Simulation summary

When In2WO6 [P212121] is calculated with DFT (r2SCAN), the mean atomic volume is 12.3 A^3/atom.

We ran GFN1-xTB (tight binding) on SnGe [P3m1] (at 4.5 GPa) and found that its mean atomic volume is 26.7 A^3/atom.